Calculated properties

crystal; symmetry; functional; computed band gap of the nonpolar reference structure [eV]
O12 Te1 W3; P1, triclinic; DFT-r2SCAN; 1.61